Calculated properties

| crystal | symmetry | theory | remark | result |
|---|---|---|---|---|
| Sr4CoWO8 | Cmmm | PBE+U | another spin order may be lower | total spin moment per formula unit 3.00 μB |
| Ba2CeRuO6 | Fm-3m | PBEsol | other calculations of this phase find no net moment | total magnetic moment per formula unit 2.0 μ_B |